Calculated properties

compound & space group & method & result & measured \\
\hline
Y$_4$Ni$_3$Au intermetallic & Pmm2, orthorhombic & r²SCAN & rigidity modulus 25.2 GPa; modulus of elasticity 68.7 GPa; negative ratio of transverse to axial strain 0.36; mass per unit volume 7.19 g cm⁻³; bulk modulus −V(∂P/∂V) 82.2 GPa; universal elastic anisotropy index 0.50 & - \\
calcium magnesium sulfide CaMg$_5$S$_6$ & C2/m, monoclinic & r²SCAN & rigidity modulus 52.0 GPa; modulus of elasticity 127 GPa; negative ratio of transverse to axial strain 0.22; mass per unit volume 2.64 g cm⁻³; bulk modulus −V(∂P/∂V) 75.4 GPa; universal elastic anisotropy index 0.00 & - \\
orthorhombic potassium tetrafluoroborate & - & r²SCAN & rigidity modulus 10.0 GPa; modulus of elasticity 26.4 GPa; negative ratio of transverse to axial strain 0.31; mass per unit volume 2.60 g cm⁻³; bulk modulus −V(∂P/∂V) 23.7 GPa; universal elastic anisotropy index 1.2 & density = 2.505 g/cm³ (orthorhombic, 298 K) \\
BaZnOS (barium zinc oxysulfide) & Cmcm, orthorhombic & r²SCAN & rigidity modulus 39.4 GPa; modulus of elasticity 98.8 GPa; negative ratio of transverse to axial strain 0.25; mass per unit volume 5.33 g cm⁻³; bulk modulus −V(∂P/∂V) 66.5 GPa; universal elastic anisotropy index 0.55 & - \\
Ba$_4$Ag$_3$Ga intermetallic & Pmm2, orthorhombic & r²SCAN & rigidity modulus 9.5 GPa; modulus of elasticity 25.1 GPa; negative ratio of transverse to axial strain 0.32; mass per unit volume 5.41 g cm⁻³; bulk modulus −V(∂P/∂V) 22.8 GPa; universal elastic anisotropy index 0.44 & - \\
calcium vanadium oxide CaV$_2$O$_4$ & P1, triclinic & r²SCAN+U & rigidity modulus 39.3 GPa; modulus of elasticity 109 GPa; negative ratio of transverse to axial strain 0.38; mass per unit volume 4.04 g cm⁻³; bulk modulus −V(∂P/∂V) 148 GPa; universal elastic anisotropy index 2.6 & - \\
SrIrGa$_4$ intermetallic & Pmma, orthorhombic & r²SCAN & rigidity modulus 39.7 GPa; modulus of elasticity 101 GPa; negative ratio of transverse to axial strain 0.27; mass per unit volume 7.93 g cm⁻³; bulk modulus −V(∂P/∂V) 70.7 GPa; universal elastic anisotropy index 0.77 & - \\
stannite Cu$_2$CdGeTe$_4$ & - & GGA-PBEsol & rigidity modulus 21 GPa; modulus of elasticity 57 GPa & - \\
magnesium palladium silicide MgPdSi & P2$_1$/c, monoclinic & r²SCAN & rigidity modulus 35.6 GPa; modulus of elasticity 95.6 GPa; negative ratio of transverse to axial strain 0.34; mass per unit volume 5.36 g cm⁻³; bulk modulus −V(∂P/∂V) 102 GPa; universal elastic anisotropy index 0.66 & - \\
VNiRh$_2$ intermetallic & R-3m, rhombohedral & r²SCAN & rigidity modulus 124 GPa; modulus of elasticity 316 GPa; negative ratio of transverse to axial strain 0.28; mass per unit volume 10.3 g cm⁻³; bulk modulus −V(∂P/∂V) 235 GPa; universal elastic anisotropy index 0.17 & - \\
nickel palladium gold selenide Ni$_3$Pd$_2$AuSe$_8$ & R3m, rhombohedral & r²SCAN & rigidity modulus 20.5 GPa; modulus of elasticity 57.1 GPa; negative ratio of transverse to axial strain 0.40; mass per unit volume 7.32 g cm⁻³; bulk modulus −V(∂P/∂V) 92.1 GPa; universal elastic anisotropy index 0.34 & - \\
BaZnGa$_3$ intermetallic & I4mm, tetragonal & r²SCAN & rigidity modulus 32.0 GPa; modulus of elasticity 79.9 GPa; negative ratio of transverse to axial strain 0.25; mass per unit volume 6.19 g cm⁻³; bulk modulus −V(∂P/∂V) 53.0 GPa; universal elastic anisotropy index 0.36 & - \\
lanthanum yttrium cobalt phosphide LaYCo$_4$P$_4$ & P4/mmm, tetragonal & r²SCAN & rigidity modulus 84.4 GPa; modulus of elasticity 209 GPa; negative ratio of transverse to axial strain 0.24; mass per unit volume 6.58 g cm⁻³; bulk modulus −V(∂P/∂V) 129 GPa; universal elastic anisotropy index 0.66 & - \\
lanthanum tin telluride La$_2$SnTe & R-3m, rhombohedral & r²SCAN & rigidity modulus 27 GPa; modulus of elasticity 69 GPa & - \\
Mn$_3$FeAsP$_3$ & Pm, monoclinic & r²SCAN & rigidity modulus 99.3 GPa; modulus of elasticity 220 GPa; negative ratio of transverse to axial strain 0.11; mass per unit volume 6.26 g cm⁻³; bulk modulus −V(∂P/∂V) 91.0 GPa; universal elastic anisotropy index 0.39 & - \\
Sr2Fe2O5 & Ima2 & r²SCAN+U & rigidity modulus 57 GPa; modulus of elasticity 149 GPa & - \\